Calculated properties

## Ca4GeS5 in I4, holes
r2SCAN with spin–orbit coupling results
highest power factor over relaxation time (300 K): 21 ×10¹⁰ W/(m K² s)
highest power factor over relaxation time (600 K): 29 ×10¹⁰ W/(m K² s)
highest power factor over relaxation time (900 K): 31 ×10¹⁰ W/(m K² s)

## Mg₂IrCu in P4/mmm, tetragonal
r2SCAN meta-GGA results
states at Fermi level with spin-orbit coupling: 0.29 per eV per atom
cohesive energy with spin-orbit coupling: 3.65 eV/atom